r2SCAN with HSE06 band edges gives a Sr vacancy in orthorhombic SrBi2Nb2O9 (growth conditions giving the lowest defect formation energy) (remark: further charges may be stable) a formation energy with Fermi level in mid gap of 1.35 eV.
r2SCAN+rVV10 gives Tl6SeS2 in P31m an energy above hull of 0.0 meV/atom, a cohesive energy of 2.98 eV/atom, a density of 8.58 g/cm³ and a formation energy with spin-orbit coupling of -0.355 eV/atom.
r2SCAN gives tetragonal Y2IrInC (yttrium iridium indium carbide) in P4/mmm, no. 123 a field gradient Vzz (Y) of -12.0 ×10²¹ V/m², a field gradient's asymmetry (Y) of 0.83, a field gradient Vzz (In) of -11.0 ×10²¹ V/m², a field gradient's asymmetry (In) of 0.00, a quadrupole coupling size (In) of 206 MHz and a highest NQR line (In) of 34.4 MHz.
r2SCAN predicts that orthorhombic Lu2Cu2SrPbS6 in Amm2, no. 38 ([100] axis strained uniaxially by -1.5%) has a mean electron effective mass of 0.65 electron masses.